1. Ba2Nb2O7 [Cmc21]: r2SCAN unit-cell volume 659.6 Å³, number of atoms in the cell 44
2. BaCaTaNbO6 [No. 216]: PBEsol unit-cell volume 523.9 Å³, number of formula units Z 4
3. Ba3MgTa2O9 [P-3m1]: MS2 unit-cell volume 203.8 Å³, number of formula units Z 1
4. SbAs [R3m]: r2SCAN unit-cell volume (hexagonal axes, Z = 3) 160.1 Å³
5. K2LiScF6 [Fm-3m]: PBE unit-cell volume 567.2 Å³, number of formula units Z 4
6. beta-tin Si [No. 141]: LAK unit-cell volume 59.73 Å³, number of atoms in the cell 4, volume per atom 14.93 Å³
7. Bi3SI7 [No. 156]: r²SCAN+D4 unit-cell volume (Z = 1) 449.7 Å³
8. Cs2ZnGe3Te8 [No. 19]: PBE+D3 unit-cell volume (Z = 4) 1966 Å³, volume per atom 35.11 Å³